Task: estimate the r²SCAN+rVV10 result for AuNa2As [No. 63].
Answer: net magnetization 0.00 μ_B/atom

Task: estimate the DFT-r2SCAN result for Er2Rh12Ge7 [P-6] (remark: 4f moments left out).
Answer: net magnetization 0.00 μ_B/atom

Task: estimate the DFT-r2SCAN result for VWO4 [P21/m] (4 + 4 superlattice).
Answer: net magnetization 0.24 μ_B/atom

Task: estimate the DFT-PBEsol result for Cu2NiFe [No. 99].
Answer: net magnetization 0.75 μ_B/atom

Task: estimate the r²SCAN+U result for PaCrHg2O6 [No. 148].
Answer: net magnetization 0.00 μ_B/atom

Q: What does DFT-r2SCAN give for CuRhRaH6 [No. 160]?
A: The net magnetization is 0.00 μ_B/atom.

Task: estimate the r²SCAN+U result for Cu2Ti3WP6O24 [No. 1].
Answer: net magnetization 0.06 μ_B/atom

Q: What does optB86b-vdW give for PtMnSe3S [No. 6] (spins 120° spiral)?
A: The net magnetization is 0.00 μ_B/atom.

Q: What does r²SCAN+rVV10 give for Ti2(CN2)N2 [P-3m1]?
A: The net magnetization is 0.00 μ_B/atom.

Task: estimate the r²SCAN+rVV10 result for AlGaMgS4 [No. 82].
Answer: net magnetization 0.00 μ_B/atom

Task: estimate the DFT-r2SCAN result for zinc-blende MnS.
Answer: net magnetization 0.00 μ_B/atom

Task: estimate the DFT-r2SCAN result for ZrNbAl6 [P4/mmm].
Answer: net magnetization 0.00 μ_B/atom

Task: estimate the DFT-r2SCAN result for Li3Pa3USe8 [R-3m].
Answer: net magnetization 0.53 μ_B/atom

Q: What does DFT-r2SCAN give for SnFe3Y3 [No. 63]?
A: The net magnetization is 0.83 μ_B/atom.

Task: estimate the DFT-r2SCAN result for In3NiNb12 [No. 47].
Answer: net magnetization 0.00 μ_B/atom

Q: What does DFT-r2SCAN give for AlZn6Mn [No. 123]?
A: The net magnetization is 0.00 μ_B/atom.